First-principles data

With r2SCAN, we obtain for β-Al2TiO5 (#63) a 50 K vibrational entropy of 1.6 J/(mol K), a 100 K vibrational entropy of 14.4 J/(mol K), a 200 K vibrational entropy of 58.4 J/(mol K), a 298 K vibrational entropy of 104.0 J/(mol K), a 600 K vibrational entropy of 215.2 J/(mol K) and a 1000 K vibrational entropy of 310.4 J/(mol K). Experimentally, Al2TiO5 (Cmcm) has a standard entropy of 109.62 J/(mol K) (298 K).
With r2SCAN+rVV10, we obtain for Ba2CuAu (#160) a convex hull distance ΔE_hull of 32 meV atom⁻¹, a cohesive energy of the solid of 3.46 eV/atom, a total DOS at the Fermi energy of 0.51 per eV per atom, a Sommerfeld constant without mass enhancement of 4.84 mJ/(mol K²), a ρ of 5.96 g/cm³ and a formation enthalpy with spin-orbit coupling of -0.371 eV/atom.
With r2SCAN, we obtain for ZrVIr (#74) a convex hull distance ΔE_hull of 0.0 meV atom⁻¹, a cohesive energy of the solid of 6.58 eV/atom, a total DOS at the Fermi energy of 0.63 per eV per atom, a Sommerfeld constant without mass enhancement of 4.47 mJ/(mol K²), a ρ of 11.28 g/cm³ and a formation enthalpy with spin-orbit coupling of -0.757 eV/atom.
With r2SCAN+rVV10, we obtain for Tl2MgUTe4 (P2/m) a convex hull distance ΔE_hull of 23 meV atom⁻¹, a cohesive energy of the solid of 3.58 eV/atom, a total DOS at the Fermi energy of 0.29 per eV per atom, a Sommerfeld constant without mass enhancement of 5.44 mJ/(mol K²), a ρ of 7.39 g/cm³ and a formation enthalpy with spin-orbit coupling of -0.727 eV/atom.